First-principles data

compound, symmetry, theory, result
Mg17CoAl11, Cm, r2SCAN meta-GGA, nearest neighbours (Co–Al) 2.45 Å; nearest neighbours (Al–Al) 2.64 Å; nearest neighbours (Mg–Co) 2.79 Å; nearest neighbours (Mg–Al) 2.82 Å; nearest neighbours (Mg–Mg) 2.94 Å
BaTeSe, "Cc, No. 9", r2SCAN+rVV10, nearest neighbours (Te–Se) 2.63 Å; nearest neighbours (Ba–Te) 3.38 Å
ScRh6As4, P-6m2, r2SCAN meta-GGA, nearest neighbours (Rh–As) 2.38 Å; nearest neighbours (Sc–As) 2.99 Å
Na2SrPuF8, I-4m2, r2SCAN+U, nearest neighbours (Pu–F) 2.27 Å; nearest neighbours (Na–F) 2.44 Å; nearest neighbours (Sr–F) 2.46 Å
YFe₆Zn₆, "Immm, No. 71", r2SCAN meta-GGA, nearest neighbours (Fe–Fe) 2.47 Å; nearest neighbours (Fe–Zn) 2.53 Å; nearest neighbours (Zn–Zn) 2.57 Å; nearest neighbours (Y–Zn) 3.00 Å
CsHgSiTe₃, "C2/m, No. 12", r2SCAN+rVV10, nearest neighbours (Si–Si) 2.34 Å; nearest neighbours (Si–Te) 2.48 Å; nearest neighbours (Hg–Te) 2.72 Å; nearest neighbours (Cs–Te) 3.73 Å
KWO2F3, Imma, r2SCAN meta-GGA, nearest neighbours (W–O) 1.72 Å; nearest neighbours (W–F) 1.91 Å; nearest neighbours (K–O) 2.67 Å
Ba₂MgIn₃Sn₄, "P-4m2, No. 115", r2SCAN meta-GGA, nearest neighbours (In–Sn) 2.85 Å; nearest neighbours (Mg–Sn) 2.98 Å; nearest neighbours (Ba–Sn) 3.82 Å
LaRuZn₂, "C2/c, No. 15", r2SCAN meta-GGA, nearest neighbours (Zn–Zn) 2.49 Å; nearest neighbours (Ru–Zn) 2.56 Å; nearest neighbours (La–Ru) 2.61 Å
Nb4Al2C, Fd-3m, r2SCAN meta-GGA, nearest neighbours (Nb–C) 2.27 Å; nearest neighbours (Nb–Al) 2.65 Å
Pt₅AgZn₄, "P4/mmm, No. 123", r2SCAN meta-GGA, nearest neighbours (Pt–Zn) 2.61 Å; nearest neighbours (Ag–Ag) 2.86 Å
CaVSi₂O₆, "C2/c, No. 15", r2SCAN+U, nearest neighbours (Si–O) 1.59 Å; nearest neighbours (V–O) 2.11 Å; nearest neighbours (Ca–O) 2.32 Å
Mg₃TeO₆ (magnesium orthotellurate), "R3, No. 146", r2SCAN meta-GGA, nearest neighbours (Te–O) 1.92 Å; nearest neighbours (Mg–O) 2.02 Å
ThCr2Si2-type HoIr₂Si₂, -, r2SCAN meta-GGA, nearest neighbours (Ir–Si) 2.39 Å; nearest neighbours (Ho–Si) 3.11 Å
Y₂Ru₃Ir, "P6₃/mmc, No. 194", r2SCAN meta-GGA, nearest neighbours (Ru–Ru) 2.54 Å; nearest neighbours (Ru–Ir) 2.73 Å; nearest neighbours (Y–Ru) 3.07 Å
BaCa₃Mg₄, "P4/mmm, No. 123", r2SCAN meta-GGA, nearest neighbours (Ca–Mg) 3.44 Å; nearest neighbours (Ba–Mg) 3.63 Å
VAlB, "Cmcm, No. 63", r2SCAN meta-GGA, nearest neighbours (B–B) 1.75 Å; nearest neighbours (V–B) 2.24 Å; nearest neighbours (Al–B) 2.27 Å
RbKMo₂N₄, "I-4, No. 82", r2SCAN meta-GGA, nearest neighbours (Mo–N) 1.88 Å; nearest neighbours (K–N) 3.05 Å; nearest neighbours (Rb–N) 3.07 Å
Ti₆Sb₂N, "P-3m1, No. 164", r2SCAN meta-GGA, nearest neighbours (Ti–N) 2.07 Å; nearest neighbours (Ti–Sb) 2.94 Å
Bi2ZnCrO6, P1, r2SCAN+U, nearest neighbours (Cr–O) 1.77 Å; nearest neighbours (Zn–O) 1.94 Å; nearest neighbours (Bi–O) 2.15 Å
KCuTeBr₆, "C2, No. 5", r2SCAN+rVV10, nearest neighbours (Cu–Br) 2.38 Å; nearest neighbours (Te–Br) 2.68 Å; nearest neighbours (K–Br) 3.25 Å
Sc₄BiSb₂, "I-42d, No. 122", r2SCAN meta-GGA, nearest neighbours (Sc–Sb) 2.96 Å; nearest neighbours (Sc–Bi) 3.02 Å
C₁₄H₁₀N₂NiO₄S₄, "P-1, No. 2", r2SCAN+rVV10, nearest neighbours (N–H) 1.04 Å; nearest neighbours (H–C) 1.08 Å; nearest neighbours (C–O) 1.22 Å; nearest neighbours (C–C) 1.37 Å; nearest neighbours (C–S) 1.72 Å; nearest neighbours (Ni–S) 2.15 Å
Ce₂Rh₃Bi₅, "Cmc2₁, No. 36", r2SCAN meta-GGA, nearest neighbours (Rh–Bi) 2.72 Å; nearest neighbours (Ce–Rh) 2.74 Å; nearest neighbours (Ce–Bi) 3.28 Å